Simulation summary

Within r²SCAN, In4PtPd2Ba (space group R-3m, rhombohedral) is found to have an Im ε_inter at ħω = 0.5 eV of 46, an Im ε_inter at ħω = 0.75 eV of 40, an Im ε_inter at ħω = 1 eV of 29, an Im ε_inter at ħω = 1.25 eV of 21, an Im ε_inter at ħω = 1.5 eV of 19 and an Im ε_inter at ħω = 2 eV of 9.9. GaInSr (space group Imm2, orthorhombic) was studied in r²SCAN, where its Im ε_inter at ħω = 0.5 eV equals 31, its Im ε_inter at ħω = 0.75 eV equals 27, its Im ε_inter at ħω = 1 eV equals 28, its Im ε_inter at ħω = 1.25 eV equals 29, its Im ε_inter at ħω = 1.5 eV equals 28 and its Im ε_inter at ħω = 2 eV equals 29. RuTa2Zr (space group P4mm, tetragonal) was studied in GGA-PBEsol, where its bulk modulus B equals 196 GPa. Within r²SCAN+rVV10, monolayer MoTe2 on Ru(0001) is found to have a work of separation without relaxation of 1.625 J/m^2, an interface distance d of 2.497 angstrom, a contact work function of 5.186 eV and a sheet-induced vacuum level shift of -0.825 eV. Within r²SCAN with HSE06 band edges, the Fe_{Ge} defect in BeAg2GeS4 (space group I-4, tetragonal) (remark: further charges may be stable) is found to have a trap level Et − Ev (0/1-) of 0.88 eV, a trap depth Ec − Et (0/1-) of 1.78 eV, a trap level Et − Ev (1-/2-) of 2.49 eV and a trap depth Ec − Et (1-/2-) of 0.17 eV. Within r²SCAN, the v_{Co}[0] defect (site 3 of 4) in Co8MoNbTa2 (space group P3m1, trigonal) (calculated in a cell of 36 atoms) is found to have an average outward movement of the atoms coordinating the defect site of -0.065 angstrom and a maximum displacement of a host atom from its unrelaxed position of 0.068 angstrom. The (11-20) surface of Y3O (space group R-3c, rhombohedral) was studied in r²SCAN, where its workfunction equals 3.14 eV. Within HSE03, the (111) surface of Cu3Si (space group Pm-3m) (6.2 Å film) (remark: doubtful) is found to have a workfunction of 4.81 eV. AuNiMn4N2 (space group P-6m2, hexagonal) was studied in r²SCAN + SOC, where its mL(Ni) with spins along the a direction equals 0.026 Bohr magnetons, its mL(Au) with spins along the a direction equals 0.015 Bohr magnetons, its Ni orbital magnetic moment (spin quantization axis along c) equals 0.035 Bohr magnetons and its Au orbital magnetic moment (spin quantization axis along c) equals 0.002 Bohr magnetons. PtPd7Ge4Si4 (space group Fmm2, orthorhombic) (intermediate defect pair) was studied in HSE, where its density of states within about 0.4 eV of the Fermi energy equals 0.210 states/eV per atom. Within r²SCAN, Na2Li8U11W2O44 (space group P-1) is found to have a Vzz(Na) of -0.83 ×10²¹ V/m², a Na-site field-gradient asymmetry parameter of 0.34, an abs(CQ) for Na of 2.08 MHz, a highest ν_NQR(Na) of 1.06 MHz, a Vzz(W) of 42.6 ×10²¹ V/m² and a W-site field-gradient asymmetry parameter of 0.25. C30H48O (space group P1, triclinic) was studied in r²SCAN+rVV10, where its Vzz(O) equals -18.6 ×10²¹ V/m², its O-site field-gradient asymmetry parameter equals 0.37, its abs(CQ) for O equals 11.5 MHz and its highest ν_NQR(O) equals 3.36 MHz. Hf–Si–Y–O–N glass (21.8 at.% Hf, 8.5 at.% Si, 6.7 at.% Y, 47.9 at.% O and 15.1 at.% N) was studied in r²SCAN+rVV10 (remark: a learned potential made the glass), where its mass density (ρ) equals 7.35 g/cc. Within r²SCAN, CrLuOS2 (space group C2/m, monoclinic) is found to have a conduction-band effective mass of 1.40 m_0. Within r²SCAN, Pd5Fe (space group P-62m, hexagonal) is found to have an Im ε_inter at ħω = 0.5 eV of 71, an Im ε_inter at ħω = 0.75 eV of 72, an Im ε_inter at ħω = 1 eV of 56, an Im ε_inter at ħω = 1.25 eV of 42, an Im ε_inter at ħω = 1.5 eV of 36 and an Im ε_inter at ħω = 2 eV of 22. The F_{S} defect in Ga2S3 (digallium trisulfide) (space group Imm2, orthorhombic) (2a (0, 0, 0.24)) was studied in HSE, where its trap level Et − Ev (1+/1-) equals 1.67 eV, its trap depth Ec − Et (1+/1-) equals 0.92 eV, its trap level Et − Ev (1-/3-) equals 2.56 eV and its trap depth Ec − Et (1-/3-) equals 0.02 eV. The W_{Ti} defect (14-fold site) in Rh2MnTi3 (space group P4/mmm, tetragonal) (substituted fraction x = 1/12) was studied in LDA (remark: doubtful: it includes the strain energy of another functional's geometry), where its substitution energy E_sub equals 1.59 eV. TiInCu3S4 (space group P2_1/m, monoclinic) was studied in r²SCAN, where its E_above_hull equals 122 meV atom⁻¹, its cohesive energy per atom equals 4.09 eV per atom and its calculated density equals 4.24 g/cc. Within r²SCAN, ErRhSi (space group Pnma) is found to have a √⟨u_a²⟩ of Er at 298 K of 0.072 angstrom, a b-axis RMS displacement of Er at 298 K of 0.076 angstrom, an rms displacement of Er along c at 298 K of 0.074 angstrom, a √⟨u_a²⟩ of Rh at 298 K of 0.071 angstrom, a b-axis RMS displacement of Rh at 298 K of 0.068 angstrom and an rms displacement of Rh along c at 298 K of 0.074 angstrom. Within r²SCAN, HgNaPO4 (space group Cmcm, orthorhombic) (evaluated at temperature T = 300 K) is found to have a median heat-carrier speed in the most thermally conductive direction of 3.7 km/s and a median relaxation time of heat-carrying phonons along the highest-κ direction of 3.7 ps. The (100) surface of PoGa2Se4 (space group I4/m) (11.3 Å film) was studied in HSE, where its surface energy σ equals 0.22 J/m^2. Pt3CoLa2Si4 (space group P-4m2, tetragonal) was studied in r²SCAN, where its ⟨q_Bader⟩(La) equals 1.61 e, its ⟨q_Bader⟩(Co) equals -0.15 e, its ⟨q_Bader⟩(Pt) equals -1.81 e and its ⟨q_Bader⟩(Si) equals 0.59 e. Within GGA-PBE, beta-iron monoboride is found to have an elastic constant C33 of 509 GPa, an elastic constant C44 of 207 GPa and an elastic constant C66 of 195 GPa. Within r²SCAN, Pd4Sr2Ge3As (space group P-4m2, tetragonal) is found to have a bulk modulus B of 93 GPa.